Calculated properties

formula, space group, case, theory, result
SrBOF3, P21/c, T = 300 K, r²SCAN, lattice thermal conductivity κL in the a direction 1.6 W m-1 K-1; lattice thermal conductivity along the b axis 1.2 W m-1 K-1; lattice thermal conductivity along the c axis 3.5 W m-1 K-1
KPtIO6, P312, at 600 K, r²SCAN, lattice thermal conductivity κL in the a direction 5.5 W m-1 K-1; lattice thermal conductivity along the b axis 5.5 W m-1 K-1; lattice thermal conductivity along the c axis 0.55 W m-1 K-1
CaMgO2, Pmmn, at 300 K, r²SCAN, lattice thermal conductivity κL in the a direction 7.7 W m-1 K-1; lattice thermal conductivity along the b axis 5.5 W m-1 K-1; lattice thermal conductivity along the c axis 5.0 W m-1 K-1
Sr5As4, Cmce, T = 600 K, r2SCAN+rVV10, lattice thermal conductivity κL in the a direction 0.90 W m-1 K-1; lattice thermal conductivity along the b axis 0.92 W m-1 K-1; lattice thermal conductivity along the c axis 1.0 W m-1 K-1
Ca2MgF6, P42/mnm, T = 300 K, r²SCAN, lattice thermal conductivity κL in the a direction 5.0 W m-1 K-1; lattice thermal conductivity along the b axis 5.0 W m-1 K-1; lattice thermal conductivity along the c axis 5.2 W m-1 K-1
Cd2ZnSe2S, Cmc21, T = 300 K, r2SCAN+rVV10, lattice thermal conductivity κL 4.8 W m-1 K-1; lattice thermal conductivity κl in the absence of isotopic disorder 4.9 W m-1 K-1; κL at 100 nm grain size 2.2 W m-1 K-1; thermal diffusivity α (lattice only) 3.1 mm²/s; volumetric specific heat at constant volume 1.56 MJ/(m³ K); mode-heat-capacity-weighted average anharmonic linewidth as a percentage of frequency 2.1
BiIn2Te4, P4/nnc, at 600 K, r2SCAN+rVV10, lattice thermal conductivity κL 0.72 W m-1 K-1; lattice thermal conductivity κl in the absence of isotopic disorder 0.72 W m-1 K-1; κL at 100 nm grain size 0.56 W m-1 K-1; thermal diffusivity α (lattice only) 0.63 mm²/s; volumetric specific heat at constant volume 1.14 MJ/(m³ K); mode-heat-capacity-weighted average anharmonic linewidth as a percentage of frequency 4.3
MnAsO4 (manganese(III) arsenate), P21/c, T = 300 K, r2SCAN+U, lattice thermal conductivity κL in the a direction 3.8 W m-1 K-1; lattice thermal conductivity along the b axis 3.5 W m-1 K-1; lattice thermal conductivity along the c axis 4.1 W m-1 K-1
YBiNi2O6, R3, T = 300 K, r2SCAN+U, lattice thermal conductivity κL 8.3 W m-1 K-1; lattice thermal conductivity κl in the absence of isotopic disorder 8.4 W m-1 K-1; κL at 100 nm grain size 4.6 W m-1 K-1; thermal diffusivity α (lattice only) 3.0 mm²/s; volumetric specific heat at constant volume 2.77 MJ/(m³ K); mode-heat-capacity-weighted average anharmonic linewidth as a percentage of frequency 1.7
Ga2GeSe, I-42d, T = 600 K, r²SCAN, lattice thermal conductivity κL 4.5 W m-1 K-1; lattice thermal conductivity κl in the absence of isotopic disorder 4.6 W m-1 K-1; κL at 100 nm grain size 3.0 W m-1 K-1; thermal diffusivity α (lattice only) 2.6 mm²/s; volumetric specific heat at constant volume 1.72 MJ/(m³ K); mode-heat-capacity-weighted average anharmonic linewidth as a percentage of frequency 2.8
LiGaW2O8, P2/c, at 300 K, r²SCAN, lattice thermal conductivity κL in the a direction 1.7 W m-1 K-1; lattice thermal conductivity along the b axis 2.8 W m-1 K-1; lattice thermal conductivity along the c axis 5.5 W m-1 K-1
LaTaO4 (lanthanum tantalate), C2/c, T = 600 K, r²SCAN, lattice thermal conductivity κL 2.1 W m-1 K-1; lattice thermal conductivity κl in the absence of isotopic disorder 2.1 W m-1 K-1; κL at 100 nm grain size 1.9 W m-1 K-1; thermal diffusivity α (lattice only) 0.77 mm²/s; volumetric specific heat at constant volume 2.79 MJ/(m³ K); mode-heat-capacity-weighted average anharmonic linewidth as a percentage of frequency 6.1
SrV2O6 (strontium metavanadate), Pnma, T = 600 K, r²SCAN, lattice thermal conductivity κL 2.1 W m-1 K-1; lattice thermal conductivity κl in the absence of isotopic disorder 2.2 W m-1 K-1; κL at 100 nm grain size 2.0 W m-1 K-1; thermal diffusivity α (lattice only) 0.71 mm²/s; volumetric specific heat at constant volume 3.01 MJ/(m³ K); mode-heat-capacity-weighted average anharmonic linewidth as a percentage of frequency 5.0
Ba3Se2S, P-3m1, T = 600 K, r2SCAN+rVV10, lattice thermal conductivity κL in the a direction 2.5 W m-1 K-1; lattice thermal conductivity along the b axis 2.5 W m-1 K-1; lattice thermal conductivity along the c axis 2.6 W m-1 K-1
MnAlSi, Pnma, T = 600 K, r²SCAN, lattice thermal conductivity κL 11 W m-1 K-1; lattice thermal conductivity κl in the absence of isotopic disorder 11 W m-1 K-1; κL at 100 nm grain size 8.9 W m-1 K-1; thermal diffusivity α (lattice only) 3.2 mm²/s; volumetric specific heat at constant volume 3.32 MJ/(m³ K); mode-heat-capacity-weighted average anharmonic linewidth as a percentage of frequency 1.3
MnGeS3, P21/c, T = 300 K, r2SCAN+rVV10, lattice thermal conductivity κL 1.9 W m-1 K-1; lattice thermal conductivity κl in the absence of isotopic disorder 1.9 W m-1 K-1; κL at 100 nm grain size 1.4 W m-1 K-1; thermal diffusivity α (lattice only) 1.2 mm²/s; volumetric specific heat at constant volume 1.55 MJ/(m³ K); mode-heat-capacity-weighted average anharmonic linewidth as a percentage of frequency 2.6